| Compound | Space group | Functional | Result |
|---|---|---|---|
| K2ZrRe2N6 | C2/m | r2SCAN shifted to the HSE06 gap | RI at 589 nm (close to the ab-plane normal) 2.55; refractive index at 589 nm in a direction 3° from the a axis 2.95; refractive index n along [010] at λ = 589 nm 3.00 |
| ordered Cd0.5Zn0.5Te0.5Se0.5 | No. 156 | r2SCAN+rVV10 shifted to the HSE06 gap | n(E ⊥ c) at 589 nm 2.72; refractive index along the c axis at 589 nm 2.92 |
| Li3BiO3 | No. 2 | r2SCAN shifted to the HSE06 gap | n(589 nm) at 51° from the b axis 2.02; refractive index at 589 nm in a direction 30° from the a axis 2.04; n(589 nm) at 50° from the b axis 2.08 |
| Cs2LaLuS4 | No. 164 | r2SCAN+rVV10 shifted to the HSE06 gap | n(E ⊥ c) at 589 nm 2.30; refractive index along the c axis at 589 nm 2.23 |
| SrMn(SO4)2 | No. 148 | r2SCAN+U shifted to the HSE06 gap | n(E ⊥ c) at 589 nm 1.69; refractive index along the c axis at 589 nm 1.68 |
| YAlIrO6 | No. 163 | r2SCAN shifted to the HSE06 gap | n(E ⊥ c) at 589 nm 3.40; refractive index along the c axis at 589 nm 2.95 |
| YInTeO6 | No. 149 | r2SCAN shifted to the HSE06 gap | n(E ⊥ c) at 589 nm 1.92; refractive index along the c axis at 589 nm 1.87 |
| InGaSe3 | No. 36 | r2SCAN+rVV10 shifted to the HSE06 gap | na(589 nm) 3.18; refractive index n along [010] at λ = 589 nm 3.10; refractive index along the c axis at 589 nm 3.18 |
| Tl2MgNp3O12 | C2/m | r2SCAN shifted to the HSE06 gap | refractive index at 589 nm in a direction 9° from the a axis 2.08; RI at 589 nm (close to the ab-plane normal) 2.20; refractive index n along [010] at λ = 589 nm 2.21 |
| C13H9CdN5S5 | P-1 | r2SCAN+rVV10 shifted to the HSE06 gap | refractive index at 589 nm in a direction 33° from the a axis 1.82; n (λ = 589 nm, E at 35° to c) 1.97; n(589 nm) at 38° from the b axis 2.08 |
| CsTl2Cu2F7 | No. 71 | r2SCAN shifted to the HSE06 gap | na(589 nm) 1.81; refractive index n along [010] at λ = 589 nm 1.69; refractive index along the c axis at 589 nm 1.80 |
| C22H18Cl2N2Pd | P-1 | r2SCAN+rVV10 shifted to the HSE06 gap | refractive index at 589 nm nearly normal to the bc plane 1.67; n(589 nm) at 35° from the b axis 1.93; n (λ = 589 nm, E at 23° to c) 2.04 |